Computed values

We ran r2SCAN meta-GGA on CdK2GeTe4 [I-4] and found that its unit-cell volume is 611.2 Å³ and its number of formula units Z is 2. When In2Li2SiS6 [Cc] is calculated with r2SCAN meta-GGA, the unit-cell volume (44 atoms) is 983.2 Å³. We ran MACE-MPA-0 (machine-learned potential) on Mg4KPAs2 [P4/mmm] and found that its unit-cell volume (Z = 1) is 197.0 Å³ and its volume per atom is 24.63 Å³. When Ga2PSb [R3m] is calculated with MS-PBEl, the unit-cell volume (hexagonal axes, 12 atoms) is 298.2 Å³ and the volume per atom is 24.85 Å³. When TiSiO4 [Pnc2] is calculated with r2SCAN meta-GGA, the unit-cell volume is 106.4 Å³ and the number of formula units Z is 2. We ran r2SCAN+U on VO4Se [P21/c] and found that its unit-cell volume (24 atoms) is 309.6 Å³. When VLi6Br7Cl [I4mm] is calculated with DFT-LDA, the unit-cell volume (30 atoms) is 582.9 Å³ and the volume per atom is 19.43 Å³. We ran r2SCAN meta-GGA on TlLi2AsS4 [I-42m] and found that its unit-cell volume (16 atoms) is 362.8 Å³ and its volume per atom is 22.67 Å³. We ran r2SCAN+U on VMgICl3 [P3m1] and found that its unit-cell volume is 155.9 Å³, its number of formula units Z is 1 and its volume per atom is 25.99 Å³. When InRbSb [C2/m] is calculated with r2SCAN+rVV10, the unit-cell volume is 419.0 Å³, the number of formula units Z is 4 and the volume per atom is 34.92 Å³. We ran SevenNet-l3i5 (machine-learned potential) on rock-salt ZrN [Fm-3m] and found that its unit-cell volume (8 atoms) is 98.27 Å³. When VPb2O4 [I4/mmm] is calculated with PET-OMat-S (machine-learned potential), the unit-cell volume is 201.6 Å³, the number of atoms in the cell is 14 and the volume per atom is 14.40 Å³. We ran rev-vdW-DF2 on LuCu4In [F-43m] and found that its unit-cell volume (Z = 4) is 363.6 Å³. When LiAgO [P63/mmc] is calculated with DFT (PBE), the unit-cell volume (Z = 2) is 70.21 Å³. We ran HSEsol on AgScY2 [P4mm] and found that its unit-cell volume is 105.0 Å³ and its number of atoms in the cell is 4. We ran DFT (PBEsol) on WZrLi2O6 [R3] and found that its unit-cell volume (hexagonal axes, Z = 3) is 321.4 Å³.